formula; space group; case; functional; work function Φ [eV]
SrLa4Te5; I4/mmm; (100) surface plane, 9.1 Å film; HSE06; 2.7